First-principles data

HSE06 run on Mg2SnSiP4 in I-4, tetragonal, Sn 3d5/2 finished: E_B referred to the valence-band maximum (VBM) = 482.22 eV
r2SCAN run on Li4Ta3NbO12 in R3, rhombohedral, Nb 3d, reference: niobium, in space group 229 finished: E_B referred to the valence-band maximum (VBM) = 204.53 eV, core-level ΔE_b = 2.23 eV, core-level shift in the initial-state approximation = 0.41 eV, final-state contribution to the core-level shift = 1.82 eV
HSE06 run on BaZr4(PO4)6 in R-3, rhombohedral, Ba 3d5/2 finished: E_B referred to the valence-band maximum (VBM) = 773.59 eV
HSE06 run on ordered In0.875Al0.125As in F-43m, cubic, Al 2p3/2 finished: E_B referred to the valence-band maximum (VBM) = 73.13 eV